Within HISS, CoRhTe2Br2 (Pm, #6) (remark: doubtful: it includes the strain energy of another functional's geometry) is found to have an energy of mixing from CoTeBr and RhTeBr in the R3m structure of 3.485 meV/atom.